First-principles data

According to r²SCAN, La2CoGa10 in I4/mmm has a ρ of 7.00 g/cm3.
According to r²SCAN+rVV10, amorphous HfO₂-Al₂O₃-Y₂O₃ (molar ratio 73.4:23.4:3.2) (remark: a learned potential made the glass) has a mass density of 7.403 g/cm3, a Young modulus of 152.127 GPa, an average number of nearest neighbors per cation of 5.757, a mean bond length of 2.030 Å and a formation energy relative to the pure elements of -3.563 eV/atom.
According to r²SCAN, triclinic Zn₂Tl₃KB₄O₁₀ in #1 has a ρ of 5.07 g/cm3, a formation energy ΔEcp relative to the most competing phases of 42 meV per atom and an E_coh of 5.13 eV/atom.
At the r²SCAN level, orthorhombic Zn₃Au₂CuLa₃Mg₃ in #44 shows a ρ of 7.188 g/cm3, a mean nearest-neighbor separation of 3.029 Å, a lattice parameter along the a axis of 4.984 Å, a unit-cell parameter b of 15.02 Å, a c of 7.057 Å and an average distance d_avg from Cu to the 8 nearest atoms of 3.036 Å.
According to r²SCAN, BaGeSi in P3m1 has a ρ of 4.25 g/cm3, a formation energy ΔEcp relative to the most competing phases of 84 meV per atom and an E_coh of 3.99 eV/atom.
According to r²SCAN, MoNi3 in Pmmm has a ρ of 9.679 g/cm3, a mean nearest-neighbor separation of 2.464 Å, a lattice parameter along the a axis of 2.578 Å, a unit-cell parameter b of 3.610 Å, a c of 5.014 Å and a minimum nearest-neighbour distance for Mo of 2.507 Å.
At the r²SCAN level, orthorhombic Zn₄CuIr₃ in #63 shows a ρ of 13.98 g/cm3, a mean nearest-neighbor separation of 2.578 Å, a lattice parameter along the a axis of 6.016 Å, a unit-cell parameter b of 11.86 Å and a c of 6.005 Å.
According to GGA-PBEsol, monoclinic PbAg₂SiS₂Se₂ in #5 has a ρ of 6.128 g/cm3, a mean nearest-neighbor separation of 2.361 Å, a lattice parameter along the a axis of 10.37 Å, a unit-cell parameter b of 6.709 Å, a c of 6.697 Å and a conventional-cell β of 128.5 degrees.
At the r²SCAN+U level, hexagonal SnIn₆Fe₆CdO₂₁ in #176 shows a ρ of 6.27 g/cm3 and a formation energy ΔEcp relative to the most competing phases of 36 meV per atom.
According to r²SCAN, orthorhombic Pt₂HoSi in #62 has a ρ of 14.06 g/cm3, a formation energy ΔEcp relative to the most competing phases of -7 meV per atom and a total density of states (TDOS) at EF of 0.36 per eV per atom.
According to r²SCAN, monoclinic Nb₂Te in #12 has a ρ of 8.33 g/cm3, a formation energy ΔEcp relative to the most competing phases of 33 meV per atom, an E_coh of 5.36 eV/atom and a total density of states (TDOS) at EF of 0.46 per eV per atom.
According to r²SCAN, rhombohedral Al₅Cu₃Ni₄MnTi in #160 has a ρ of 6.35 g/cm3, a formation energy ΔEcp relative to the most competing phases of 31 meV per atom, an E_coh of 4.48 eV/atom and a total density of states (TDOS) at EF of 0.42 per eV per atom.
According to r²SCAN+rVV10, amorphous In₂O₃-SnO₂-SiO₂ (molar ratio 42.9:34.3:22.9) (remark: a learned potential made the glass) has a mass density of 6.099 g/cm3, a Young modulus of 101.174 GPa, an average number of nearest neighbors per cation of 5.405, a mean bond length of 2.070 Å and a formation energy relative to the pure elements of -1.969 eV/atom.
At the r²SCAN+rVV10 level, amorphous SnO₂-Ga₂O₃ (molar ratio 86.4:13.6) (remark: a learned potential made the glass) shows a mass density of 6.35 g/cm3.
According to r²SCAN, tetragonal TaSn₂Tl₂O₅ in #99 has a ρ of 8.24 g/cm3, a formation energy ΔEcp relative to the most competing phases of 67 meV per atom, an E_coh of 5.02 eV/atom and a total density of states (TDOS) at EF of 0.08 per eV per atom.
According to r²SCAN, rhombohedral Al₂CS in #166 has a ρ of 2.57 g/cm3, a formation energy ΔEcp relative to the most competing phases of -31 meV per atom and an E_coh of 5.17 eV/atom.